[r2SCAN] Ba₃Sn₄Ge₂(011̄1) surface [P3̄m1]: work function = 3.84 eV
[r2SCAN+rVV10] CaLaN [P4/nmm]: interband ε2 (0.5 eV) = 30, interband ε2 (0.75 eV) = 9.5, interband ε2 (1 eV) = 5.4, interband ε2 (1.25 eV) = 7.0, interband ε2 (1.5 eV) = 8.9, interband ε2 (2 eV) = 4.7
[r2SCAN] ScTi₃ [Pmmn]: width of hyperbolic range = 0.00 eV, mean interband ε2 from 800 to 2500 nm = 37
[r2SCAN+D3(BJ)] Y₃BiSe₄F₄ [P3m1]: volume = 19.1 Å³/atom